Calculated properties

| Formula | Symmetry | Functional | Unit cell volume (Z = 2) [Å³] | Volume per atom [Å³] |
|---|---|---|---|---|
| monoclinic PbCdSnSe3 | C2 | HSE06 hybrid DFT | 319.8 | 26.65 |